Computed values

At the DFT-r2SCAN level, tetragonal Ca₂Ni₄GeP₃ (space group P4̄m2) shows an energy width ΔE of the hyperbolic window of 0.00 eV and an average interband ε₂ between 800 and 2500 nm of 26.
At the DFT-r2SCAN level, tetragonal MgCo₂Ga (space group P4/mmm) shows an energy width ΔE of the hyperbolic window of 0.00 eV and an average interband ε₂ between 800 and 2500 nm of 25.
According to DFT-r2SCAN, tetragonal Zr₆CoZn (space group I4/mmm) has an energy width ΔE of the hyperbolic window of 0.00 eV and an average interband ε₂ between 800 and 2500 nm of 45.
At the DFT-r2SCAN level, tetragonal YZrCu₂ (space group P4/mmm) shows an energy width ΔE of the hyperbolic window of 0.00 eV and an average interband ε₂ between 800 and 2500 nm of 34.